Computed values

| formula | symmetry | system | functional | remark | result | experiment |
|---|---|---|---|---|---|---|
| phenacite-type Zn2GeO4 | - | - | HSE06 | - | computed bandgap 4.07 eV | band gap 4.9 eV (300 K) |
| Sr2Cu2O5 | No. 55 | - | HSE06 | - | average volume per atom 12.3 Å3/atom | - |
| C12H18F12FeN6Sb2 | No. 148 | - | r2SCAN+rVV10 | - | C 2p orbital occupancy per atom 2.7; occupied C 2p band center relative to the valence band maximum -5.57 eV; N 2p orbital occupancy per atom 3.6; occupied N 2p band center relative to the valence band maximum -4.76 eV; H 1s orbital occupancy per atom 0.6; occupied H 1s band center relative to the valence band maximum -5.81 eV | - |
| LaSnGe | No. 63 | - | r2SCAN | metallic, and in good metals electrons carry most of the heat | B/G 3.60; speed of longitudinal sound waves 3.40 km/s; transverse elastic wave velocity vt 1.53 km/s; average sound velocity 1.73 km/s; T_Debye 171 K; minimum lattice thermal conductivity κ_min 0.40 W/mK | - |
| orthorhombic Bi2SiO5 | No. 36 | O 1s, reference: IrO2, in space group 136 | r2SCAN | - | binding energy relative to the valence band maximum 528.58 eV; core-level ΔEb -1.42 eV; initial-state core-level shift -2.99 eV; relaxation contribution to the binding energy shift 1.58 eV | - |
| Ti8VSi2 | C2/m | - | r2SCAN | - | max. atomic-sphere spin moment ms 1.55 μ_B | - |
| Cu12Nb3AsTe16 | No. 217 | - | HSEsol | - | net spin moment 0.00 μB per atom | - |
| Hf2CrRh | No. 123 | - | PET-OMat-S (machine-learned potential) | - | K0 155 GPa | - |
| LiRuF6 | No. 148 | - | r2SCAN | - | rms vibrational amplitude of lithium in the c direction at 298 K 0.138 Å; root mean square atomic displacement (Li, ⊥ c, 298 K) 0.146 Å; rms vibrational amplitude of ruthenium in the c direction at 298 K 0.098 Å; root mean square atomic displacement (Ru, ⊥ c, 298 K) 0.108 Å; rms vibrational amplitude of fluorine in the c direction at 298 K 0.135 Å; root mean square atomic displacement (F, ⊥ c, 298 K) 0.140 Å | - |
| RbPdUS3 | No. 63 | - | r2SCAN+rVV10 | - | a-axis hole effective mass 1.1 m_0; c-axis hole effective mass 3.2 m_0; mh* (∥ b) 12 m_0 | - |
| InAl2Sb3 | No. 9 | - | r2SCAN+rVV10 shifted to the HSE06 gap | - | computed absorption onset energy minus bandgap 0.15 eV; lowest photon energy with direct absorption coefficient α_dir ≥ 10 μm⁻¹ 2.41 eV; absorption coefficient at 589 nm from direct transitions 3.3 per μm; ideal solar cell efficiency for a 0.5 μm thick absorber with direct absorption only 24.4 % | - |
| Fe2TiO5 | P-1 | - | derived from displacements and Berry phases for the dielectric response (r2SCAN+U) | - | average polar-mode frequency ⟨ω⟩ 209 cm⁻¹ | - |
| amorphous 89.5SiO2–7.2Y2O3–3.3La2O3 (mol%) | - | - | r2SCAN+rVV10 | a learned potential made the glass | mass per unit volume 2.91 g/cc | - |
| BaSi(PO4)2 | No. 12 | F-for-O substitution, site 4i at 0.32 0 0.88, in the growth that favours it most | r2SCAN with HSE06 band edges | further charges may be stable | formation energy with the Fermi level at midgap 1.30 eV | - |
| Nb12IrIn3 | No. 47 | - | r2SCAN | - | hyperbolic bandwidth 0.00 eV; mean interband ε″ (800–2500 nm) 60 | - |
| Zn2CrV3O8 | No. 148 | - | HSE06 | - | maximum absolute local magnetic moment on Cr (atomic-sphere integration) 2.44 μ_B; maximum absolute local magnetic moment on V (atomic-sphere integration) 1.53 μ_B | - |
| MgTiPd14 | No. 123 | - | r2SCAN | - | L* (CIELAB colour) 86; a* value 0.00; b* value 2; colour coordinate C* (CIELAB) 2 | - |
| XeF4 | No. 87 | - | evGW@r2SCAN | - | computed bandgap 8.81 eV | - |
| Ba8InSn2 | No. 12 | - | r2SCAN | - | K0 16 GPa | - |
| chalcopyrite LiInSe2 | - | - | r2SCAN+rVV10 | - | specific heat cv at 298 K 0.328 kJ/(kg K) | - |
| normal spinel Mg2TiO4 | No. 227 | interstitial Mg, in the growth that favours it most | r2SCAN with HSE06 band edges | further charges may be stable | defect formation energy ΔHD,q (q = +2, EF = EV) -4.61 eV; defect formation energy ΔHD,q (q = +1, EF = EV) -1.31 eV; defect formation energy ΔHD,q (q = 0, EF = EV) 4.69 eV | - |
| CrWO4 | Cmmm | - | r2SCAN+U | - | percent change in lattice parameter a per 1% change in volume 0.35; Δb/b (%) per 1% ΔV/V 0.43; percentage lattice strain Δc/c at 1% volume dilatation 0.22 | - |
| Li2ScIO6 | No. 146 | Sc vacancy defect, in equilibrium with the phases into which the crystal would decompose | r2SCAN with HSE06 band edges | - | defect formation energy ΔHD,q (q = +1, EF = EV) 2.90 eV; defect formation energy ΔHD,q (q = 0, EF = EV) 4.70 eV; defect formation energy ΔHD,q (q = -2, EF = EV) 7.57 eV; defect formation energy ΔHD,q (q = -3, EF = EV) 9.35 eV | - |
| CaNi3Al2(30-31) surface | No. 191 | no spin | r2SCAN | - | WF 3.80 eV | - |